Calculated properties

C17H14N4S (P21) / r2SCAN+rVV10 / ΔEf: 0.03 eV per atom
KGeTe3 (P-1) / r2SCAN+rVV10 / ΔEf: -0.47 eV per atom
MgGeF6·6H2O (P2_1/c) / r2SCAN+rVV10 / ΔEf: -1.73 eV per atom
In3AlAs2Sb2 (P3m1) / HSE (remark: doubtful: it includes the strain energy of another functional's geometry) / ΔEf: -0.28 eV per atom
Sc4PtCu2Zn (R-3m) / r²SCAN / ΔEf: -0.60 eV per atom
ZrTa5C2 (P21/m) / r²SCAN / ΔEf: -0.49 eV per atom
Y3Fe2Si4 (Amm2) / r²SCAN / ΔEf: -0.65 eV per atom
CSi3 (P3m1) / WC / ΔEf: 0.28 eV per atom
Pd3PtIn2 (Cmmm) / r²SCAN / ΔEf: -0.52 eV per atom
HgBe5I12 (P1) / r²SCAN / ΔEf: -0.61 eV per atom
Ca2Sb2O6(O2) (P-1) / r²SCAN / ΔEf: -2.05 eV per atom
ThNiPH (P4/nmm) / r²SCAN / ΔEf: -1.02 eV per atom